First-principles data

- LuNb0.35Ta0.65O4 (C2/c, no. 15), substitutionally disordered alloy: HSE06 theoretical band gap including spin-orbit coupling 5.28 eV, theoretical E_g (direct) 5.50 eV, theoretical bandgap bowing coefficient b 1.19 eV
- Li2CeLuF8 (I-4): r²SCAN+U average Bader charge of Li 0.92 e, average Bader charge of Ce 2.36 e, average Bader charge of Lu 2.38 e, average Bader charge of F -0.82 e
- hexagonal boron nitride, free holes: PBEsol on HSE06 bands carrier drift mobility in the a direction at 300 K 110 cm²/(V s), carrier drift mobility in the c direction at 300 K 20 cm²/(V s)
- P63mc BeO(10-10) on Fm-3m SrSe(100): r²SCAN+rVV10 work of separation (WoS) 1.14 J/m2, minimum atom–atom distance between film and substrate 2.43 Å, interface dipole 0.911 eV
- TiMg6O8 (Fm-3m, no. 225): r²SCAN+rVV10 average volume per atom 10 Å^3/atom
- Pt2IrLa8C (P2/m, no. 10): r²SCAN real relative permittivity (n² − k²) at 633 nm -0.66, ε_2 at 633 nm 14
- Sn3Au4Sr2Ge (P-4m2, no. 115): r²SCAN average volume per atom 24 Å^3/atom
- double perovskite TaInSr2O6: r²SCAN size of the In NMR quadrupolar coupling C_Q 16.9 MHz, highest ν_NQR(In) 2.79 MHz, electric field gradient (EFG) V_zz at tantalum nuclei 2.09 ×10²¹ V/m², EFG asymmetry (Ta) 0.56, size of the Ta NMR quadrupolar coupling C_Q 160 MHz, highest ν_NQR(Ta) 33.1 MHz